Simulation summary

compound  symmetry  method  remark  result
LaAuAl  Imm2  DFT-r2SCAN  -  elastic constant (C11) 148 GPa; elastic constant (C12) 47.4 GPa; elastic constant (C13) 55.8 GPa; elastic constant (C22) 108 GPa; elastic constant (C23) 55.9 GPa; elastic constant (C33) 108 GPa
ScZrRu₂  Fm-3m  DFT-r2SCAN  -  elastic constant (C11) 334 GPa; elastic constant (C12) 98.5 GPa; elastic constant (C44) 65.0 GPa
ZnAl₂Se₂S₂  C2  DFT-r2SCAN  -  elastic constant (C44) 41.8 GPa; elastic constant (C55) 18.5 GPa; elastic constant (C66) 40.9 GPa; elastic constant (C15) -1.9 GPa; elastic constant (C25) -0.3 GPa; elastic constant (C35) 0.4 GPa
CaY₂Au  Cmcm  DFT-r2SCAN  -  elastic constant (C11) 62.1 GPa; elastic constant (C12) 31.7 GPa; elastic constant (C13) 40.0 GPa; elastic constant (C22) 62.1 GPa; elastic constant (C23) 24.6 GPa; elastic constant (C33) 54.5 GPa
Sr₃Ca₂Mg₄  P-3m1  DFT-r2SCAN  -  elastic constant (C11) 39.1 GPa; elastic constant (C12) 14.7 GPa; elastic constant (C13) 8.4 GPa; elastic constant (C33) 43.4 GPa; elastic constant (C44) 8.2 GPa; elastic constant (C14) -6.2 GPa
CaBi₂O₄  R-3m  r2SCAN+rVV10  elastically unstable  elastic constant (C11) 127 GPa; elastic constant (C12) 108 GPa; elastic constant (C13) 19.1 GPa; elastic constant (C33) 46.3 GPa; elastic constant (C44) -3.9 GPa; elastic constant (C14) -1.5 GPa
Ca₃Ta₄O₁₂F₂  R-3m  DFT-r2SCAN  -  elastic constant (C11) 285 GPa; elastic constant (C12) 75.1 GPa; elastic constant (C13) 75.7 GPa; elastic constant (C33) 273 GPa; elastic constant (C44) 90.0 GPa; elastic constant (C14) 10.6 GPa
SnBr4·5H2O  C2/c  r2SCAN+rVV10  -  elastic constant (C46) -1.7 GPa
Co₉Ge₄B₂  I-42m  DFT-r2SCAN  -  elastic constant (C11) 341 GPa; elastic constant (C12) 144 GPa; elastic constant (C13) 143 GPa; elastic constant (C33) 321 GPa; elastic constant (C44) 90.8 GPa; elastic constant (C66) 96.3 GPa
Sr₃Ag₂Sn₄  C2/m  DFT-r2SCAN  -  elastic constant (C11) 66.7 GPa; elastic constant (C12) 42.2 GPa; elastic constant (C13) 26.0 GPa; elastic constant (C22) 88.4 GPa; elastic constant (C23) 18.2 GPa; elastic constant (C33) 73.8 GPa
Sr3Au3In8  C2/m  DFT-r2SCAN  -  elastic constant (C44) 33.3 GPa; elastic constant (C55) 19.0 GPa; elastic constant (C66) 22.2 GPa; elastic constant (C15) -1.1 GPa; elastic constant (C25) -12.7 GPa; elastic constant (C35) 7.2 GPa
Sc3PS2  Immm  DFT-r2SCAN  -  elastic constant (C44) 51.4 GPa; elastic constant (C55) 96.3 GPa; elastic constant (C66) 51.6 GPa
Y₂Pt₃Al₉  C2/c  DFT-r2SCAN  -  elastic constant (C44) 79.5 GPa; elastic constant (C55) 80.6 GPa; elastic constant (C66) 88.5 GPa; elastic constant (C15) 4.1 GPa; elastic constant (C25) -2.1 GPa; elastic constant (C35) 5.6 GPa
InSb(P2O7)2  Pna21  DFT-r2SCAN  -  elastic constant (C11) 131 GPa; elastic constant (C12) 21.1 GPa; elastic constant (C13) 22.1 GPa; elastic constant (C22) 167 GPa; elastic constant (C23) 22.1 GPa; elastic constant (C33) 146 GPa
BaAgInSe3  P21/m  r2SCAN+rVV10  -  elastic constant (C46) 0.9 GPa
Co₂VS₃  P2₁/m  r2SCAN+rVV10  -  elastic constant (C11) 45.1 GPa; elastic constant (C12) 14.1 GPa; elastic constant (C13) 32.1 GPa; elastic constant (C22) 144 GPa; elastic constant (C23) 18.1 GPa; elastic constant (C33) 107 GPa